Computed values

r2SCAN50 run on Cu2CdTiS4 (space group I-42m) finished: calculated minimum direct energy gap = 4.827 eV